Computed values

Ca3Ga5Al6 (Pmmn) | r2SCAN | ΔE_hull 56 meV per atom | cohesion energy 3.34 eV/atom | DOS at the Fermi level 0.26 per eV per atom | γ_bare 8.7 mJ/(mol K²) | mass density 3.66 g/cc
Sc6Ru7Ga16 (Fm-3m) | r2SCAN | ΔE_hull 46 meV per atom | cohesion energy 4.48 eV/atom | DOS at the Fermi level 0.47 per eV per atom | γ_bare 32.2 mJ/(mol K²) | mass density 7.42 g/cc
Ti7Al6 (R-3m) | r2SCAN | ΔE_hull 71 meV per atom | cohesion energy 4.53 eV/atom | DOS at the Fermi level 0.59 per eV per atom | γ_bare 18.2 mJ/(mol K²) | mass density 3.86 g/cc
Ta2Au (I4/mmm) | r2SCAN | ΔE_hull 42 meV per atom | cohesion energy 6.55 eV/atom | DOS at the Fermi level 0.54 per eV per atom | γ_bare 3.78 mJ/(mol K²) | mass density 17.62 g/cc | formation energy per atom including spin-orbit coupling -0.129 eV/atom